Simulation summary

Task: estimate the r2SCAN+D4 result for GeSiTe3 in P-31m.
Answer: unit cell volume 292.6 Å³ and number of atoms in the cell 10

Q: What does DFT-PBEsol give for chalcopyrite cadmium germanium phosphide in I-42d, no. 122?
A: The unit-cell volume (Z = 4) is 354.7 Å³.